Calculated properties

When Sn$_2$ZrSe$_3$Te$_3$ in Cm, #8 is calculated with rVV10, the conventional cell volume is 531.4 Å³ and the number of atoms in the cell is 18. We ran HSEsol on SrCu2S2 in I4/mmm and found that its conventional cell volume (Z = 2) is 173.9 Å³ and its volume per atom is 17.39 Å³. When PbClI in P3m1, #156 is calculated with r²SCAN+rVV10, the conventional cell volume (Z = 1) is 108.4 Å³. When Rh$_2$RuHf in P3$_1$21, #152 is calculated with r2SCAN meta-GGA, the conventional cell volume (Z = 3) is 180.6 Å³.